Computed values

Q: What does PBEsol+DMFT at 600 K with a fixed double counting, paramagnetic give for FeBe4Al intermetallic (space group F-43m, no. 216) (double counting: fixed, kelvin: 600)?
A: The gap in the paramagnetic DMFT spectral function is 0.0 eV, the m*/m_band (DMFT) is 1.5, the γ per formula unit (DMFT) is 15.2 mJ/(mol K²), the largest long-lived local moment along one axis in paramagnetic DMFT is 0.5 μ_B and the largest equal-time local moment along one axis in DMFT is 1.69 μ_B.

Task: estimate the PBEsol+DMFT at 600 K with a fixed double counting, paramagnetic result for Hf3Fe4Ge4 (hafnium iron germanide) (space group Immm, no. 71) (double counting: fixed, kelvin: 600).
Answer: gap in the paramagnetic DMFT spectral function 0.0 eV, m*/m_band (DMFT) 2.5, γ per formula unit (DMFT) 86.6 mJ/(mol K²), largest long-lived local moment along one axis in paramagnetic DMFT 1.1 μ_B and largest equal-time local moment along one axis in DMFT 2.00 μ_B

Task: estimate the PBEsol+DMFT at 600 K, paramagnetic result for Mn7O12As (space group F-43m, no. 216) (double counting: following, kelvin: 600).
Answer: gap in the paramagnetic DMFT spectral function 0.0 eV, largest long-lived local moment along one axis in paramagnetic DMFT 4.8 μ_B and largest equal-time local moment along one axis in DMFT 4.86 μ_B

Q: What does PBEsol+DMFT at 600 K with U = 11 eV, paramagnetic give for 2H-BaCoO3 (space group P63/mmc) (u: 11.0, double counting: following, kelvin: 600)?
A: The gap in the paramagnetic DMFT spectral function is 0.0 eV, the largest long-lived local moment along one axis in paramagnetic DMFT is 1.0 μ_B and the largest equal-time local moment along one axis in DMFT is 1.59 μ_B.

Q: What does PBEsol+DMFT at 600 K with a fixed double counting, paramagnetic give for Ni3Co3S8 (nickel cobalt sulfide) (space group R-3m, no. 166)?
A: The gap in the paramagnetic DMFT spectral function is 0.0 eV, the m*/m_band (DMFT) is 1.4, the γ per formula unit (DMFT) is 23.9 mJ/(mol K²), the largest equal-time local moment along one axis in DMFT is 1.62 μ_B and the largest long-lived local moment along one axis in paramagnetic DMFT is 0.4 μ_B.

As measured, MnSe (NaCl type, Fm-3m) has a band gap of 2.5 eV.
Q: What does PBEsol+DMFT at 600 K, paramagnetic give for manganese monoselenide (space group P-43m, no. 215) (double counting: following, kelvin: 600)?
A: The gap in the paramagnetic DMFT spectral function is 2.5 eV, the largest long-lived local moment along one axis in paramagnetic DMFT is 4.8 μ_B and the largest equal-time local moment along one axis in DMFT is 4.80 μ_B.

Task: estimate the PBEsol+DMFT at 600 K with a fixed double counting, paramagnetic result for Co2Ni2Zn intermetallic (space group I4/mmm, no. 139) (double counting: fixed, kelvin: 600).
Answer: gap in the paramagnetic DMFT spectral function 0.0 eV, m*/m_band (DMFT) 2.3, γ per formula unit (DMFT) 65.4 mJ/(mol K²), largest long-lived local moment along one axis in paramagnetic DMFT 0.9 μ_B and largest equal-time local moment along one axis in DMFT 1.65 μ_B

Q: What does PBEsol+DMFT at 600 K with a fixed double counting, paramagnetic give for MnInBi2 intermetallic (space group I-42d, no. 122) (double counting: fixed, kelvin: 600)?
A: The gap in the paramagnetic DMFT spectral function is 0.0 eV, the largest long-lived local moment along one axis in paramagnetic DMFT is 3.9 μ_B and the largest equal-time local moment along one axis in DMFT is 4.01 μ_B.

Task: estimate the PBEsol+DMFT at 600 K with a fixed double counting, paramagnetic result for BaCo4S4 (space group I4/m) (double counting: fixed, kelvin: 600).
Answer: gap in the paramagnetic DMFT spectral function 0.0 eV, m*/m_band (DMFT) 1.8, γ per formula unit (DMFT) 49.5 mJ/(mol K²), largest long-lived local moment along one axis in paramagnetic DMFT 0.5 μ_B and largest equal-time local moment along one axis in DMFT 1.57 μ_B

Q: What does PBEsol+DMFT at 600 K with no U on the anions and a fixed double counting, paramagnetic give for Co2TeO6 (space group P312, no. 149) (double counting: fixed, kelvin: 600)?
A: The gap in the paramagnetic DMFT spectral function is 0.0 eV, the largest long-lived local moment along one axis in paramagnetic DMFT is 2.5 μ_B and the largest equal-time local moment along one axis in DMFT is 2.64 μ_B.

Q: What does PBEsol+DMFT at 600 K, paramagnetic give for Cs3Mn2O8 (cesium manganese oxide) (space group R-3m, no. 166) (double counting: following, kelvin: 600)?
A: The gap in the paramagnetic DMFT spectral function is 0.0 eV, the m*/m_band (DMFT) is 1.4, the γ per formula unit (DMFT) is 54.3 mJ/(mol K²), the largest long-lived local moment along one axis in paramagnetic DMFT is 0.5 μ_B and the largest equal-time local moment along one axis in DMFT is 1.81 μ_B.

Task: estimate the PBEsol+DMFT at 600 K with a fixed double counting, paramagnetic result for Co5Ga3 (space group Cmmm) (double counting: fixed, kelvin: 600).
Answer: gap in the paramagnetic DMFT spectral function 0.0 eV, largest long-lived local moment along one axis in paramagnetic DMFT 1.7 μ_B and largest equal-time local moment along one axis in DMFT 1.91 μ_B

Q: What does PBEsol+DMFT at 600 K, paramagnetic give for Ba4Cu3ReO12 (barium copper rhenium oxide) (space group R-3m, no. 166) (double counting: following, kelvin: 600)?
A: The gap in the paramagnetic DMFT spectral function is 0.0 eV, the m*/m_band (DMFT) is 1.9, the γ per formula unit (DMFT) is 47.2 mJ/(mol K²), the largest long-lived local moment along one axis in paramagnetic DMFT is 0.5 μ_B and the largest equal-time local moment along one axis in DMFT is 0.98 μ_B.

Q: What does PBEsol+DMFT at 600 K with a fixed double counting, paramagnetic give for MgNi2P (magnesium nickel phosphide) (space group Pnma, no. 62)?
A: The gap in the paramagnetic DMFT spectral function is 0.0 eV, the m*/m_band (DMFT) is 1.2, the γ per formula unit (DMFT) is 4.4 mJ/(mol K²), the largest equal-time local moment along one axis in DMFT is 0.93 μ_B and the largest long-lived local moment along one axis in paramagnetic DMFT is 0.0 μ_B.

Q: What does PBEsol+DMFT at 600 K with J = 0.2 eV, paramagnetic give for Cs3Ru2O8 (cesium ruthenium oxide) (space group R-3m, no. 166) (j: 0.2, double counting: following, kelvin: 600)?
A: The gap in the paramagnetic DMFT spectral function is 0.0 eV, the largest long-lived local moment along one axis in paramagnetic DMFT is 0.7 μ_B and the largest equal-time local moment along one axis in DMFT is 1.66 μ_B.

Q: What does PBEsol+DMFT at 600 K with a fixed double counting, paramagnetic give for Ta3Mn8Al5 (space group I4/mmm) (double counting: fixed, kelvin: 600)?
A: The gap in the paramagnetic DMFT spectral function is 0.0 eV, the m*/m_band (DMFT) is 3.3, the γ per formula unit (DMFT) is 253.3 mJ/(mol K²), the largest long-lived local moment along one axis in paramagnetic DMFT is 1.7 μ_B and the largest equal-time local moment along one axis in DMFT is 2.51 μ_B.

Task: estimate the PBEsol+DMFT at 600 K with a fixed double counting, paramagnetic result for Co2TiIn (space group Fm-3m) (double counting: fixed, kelvin: 600).
Answer: gap in the paramagnetic DMFT spectral function 0.0 eV, m*/m_band (DMFT) 2.0, γ per formula unit (DMFT) 30.0 mJ/(mol K²), largest long-lived local moment along one axis in paramagnetic DMFT 0.5 μ_B and largest equal-time local moment along one axis in DMFT 1.60 μ_B

Task: estimate the PBEsol+DMFT at 600 K, paramagnetic result for dipalladium trioxide (space group R-3c, no. 167) (double counting: following, kelvin: 600).
Answer: gap in the paramagnetic DMFT spectral function 0.0 eV, m*/m_band (DMFT) 1.6, γ per formula unit (DMFT) 12.9 mJ/(mol K²), largest long-lived local moment along one axis in paramagnetic DMFT 0.3 μ_B and largest equal-time local moment along one axis in DMFT 1.24 μ_B

Task: estimate the PBEsol+DMFT at 600 K with a fixed double counting, paramagnetic result for MnRuSb (manganese ruthenium antimonide) (space group P4/nmm, no. 129) (double counting: fixed, kelvin: 600).
Answer: gap in the paramagnetic DMFT spectral function 0.0 eV, largest long-lived local moment along one axis in paramagnetic DMFT 3.8 μ_B and largest equal-time local moment along one axis in DMFT 3.94 μ_B

Task: estimate the PBEsol+DMFT at 600 K with a fixed double counting, paramagnetic result for Ti2Bi intermetallic (space group I4/mmm, no. 139) (double counting: fixed, kelvin: 600).
Answer: gap in the paramagnetic DMFT spectral function 0.0 eV, m*/m_band (DMFT) 1.6, γ per formula unit (DMFT) 15.9 mJ/(mol K²), largest long-lived local moment along one axis in paramagnetic DMFT 0.6 μ_B and largest equal-time local moment along one axis in DMFT 1.79 μ_B

Task: estimate the PBEsol+DMFT at 1200 K with a fixed double counting, paramagnetic result for LiMnNiSi (lithium manganese nickel silicide) (space group F-43m, no. 216) (double counting: fixed, kelvin: 1200).
Answer: gap in the paramagnetic DMFT spectral function 0.0 eV, largest long-lived local moment along one axis in paramagnetic DMFT 3.3 μ_B and largest equal-time local moment along one axis in DMFT 3.52 μ_B

Task: estimate the PBEsol+DMFT at 600 K with a fixed double counting, paramagnetic result for LaCoSi (lanthanum cobalt silicide) (space group P4/nmm, no. 129) (double counting: fixed, kelvin: 600).
Answer: gap in the paramagnetic DMFT spectral function 0.0 eV, m*/m_band (DMFT) 1.6, γ per formula unit (DMFT) 11.2 mJ/(mol K²), largest long-lived local moment along one axis in paramagnetic DMFT 0.3 μ_B and largest equal-time local moment along one axis in DMFT 1.42 μ_B

Task: estimate the PBEsol+DMFT at 600 K, paramagnetic result for Mn2CrO6 (manganese chromium oxide) (space group C2/m, no. 12) (double counting: following, kelvin: 600).
Answer: gap in the paramagnetic DMFT spectral function 0.0 eV, largest long-lived local moment along one axis in paramagnetic DMFT 2.9 μ_B and largest equal-time local moment along one axis in DMFT 3.10 μ_B

Q: What does PBEsol+DMFT at 1200 K, paramagnetic give for CoSiF6 (space group R-3) (double counting: following, kelvin: 1200)?
A: The gap in the paramagnetic DMFT spectral function is 7.2 eV, the largest long-lived local moment along one axis in paramagnetic DMFT is 2.9 μ_B and the largest equal-time local moment along one axis in DMFT is 2.96 μ_B.